1. Al5GaP6 [P31m, No. 157]: GFN1-xTB (tight binding) conventional cell volume 259.2 Å³, number of formula units Z 1
2. Rb2MgZn2Se4 [C2/m, No. 12]: SevenNet-l3i5 (machine-learned potential) unit-cell volume 495.3 Å³, number of atoms in the cell 18
3. epsilon-GaTe: PBE+D3(BJ) unit cell volume (8 atoms) 238.6 Å³
4. MgScCu2 [P63/mmc]: DFT (r2SCAN) volume of the unit cell (Z = 2) 132.3 Å³
5. Ba3CoO5 [I4/mcm, No. 140]: DFT (r2SCAN) cell volume (36 atoms) 617.4 Å³
6. ScAl2N3 [Amm2, No. 38]: MACE-MPA-0 (machine-learned potential) cell volume V 267.2 Å³, number of atoms in the cell 24
7. KLaCr2O6 [P4/mmm]: MACE-MPA-0 (machine-learned potential) cell volume 118.9 Å³, number of atoms in the cell 10
8. AgMg2ZnGaTe5 [C2221, No. 20]: r2SCAN+rVV10 conventional cell volume (40 atoms) 1238 Å³
9. HfZr3Pb2As2 [P3m1, No. 156]: DFT (r2SCAN) cell volume 182.1 Å³, number of atoms in the cell 8
10. Ta3WC4 [P2/m, No. 10]: DFT (PBE) unit-cell volume (Z = 1) 88.06 Å³
11. KNaFeF4 [I4mm, No. 107]: DFT (r2SCAN) unit cell volume (Z = 2) 206.9 Å³, volume per atom 14.78 Å³
12. Pb2MoO3F4 [Cc]: DFT (r2SCAN) cell volume V 583.6 Å³, number of atoms in the cell 40
13. HgZn2Te3 [Imm2, No. 44]: DFT (PBEsol) conventional cell volume 359.5 Å³, number of atoms in the cell 12
14. Ti4Ru2Ir [P-1, No. 2]: DFT (r2SCAN) volume of the conventional unit cell 205.9 Å³, number of formula units Z 2
15. UBC [Cmcm, No. 63]: PBEsol+SOC unit cell volume (Z = 4) 138.3 Å³, volume per atom 11.52 Å³
16. CuFeCoGe2 [Pmma]: DFT (r2SCAN) (remark: doubtful: the cells may be in different spin or electronic states, so their differences needn't come from the stated change) conventional cell volume (Z = 2) 125.4 Å³